Simulation summary

Task: estimate the r2SCAN+rVV10 with HSE06 band edges result for a FePd(001) contact on rhombohedral BaTiO3(11-20) (remark: this method failed a lab check: a barrier's change between two metals on one substrate).
Answer: Schottky barrier Φn 0.27 eV and Schottky barrier Φp 3.40 eV